Simulation summary

At the r²SCAN level, Ga2ZnPt4Sc (space group No. 123) shows a Sc 3d partial density of states at the Fermi level per eV per Sc atom of 0.35, a Pt 5d partial density of states at the Fermi level per eV per Pt atom of 0.18, a Zn 3d partial density of states at the Fermi level per eV per Zn atom of 0.006, a Ga 4s partial density of states at the Fermi level per eV per Ga atom of 0.064 and a Ga 4p partial density of states at the Fermi level per eV per Ga atom of 0.29.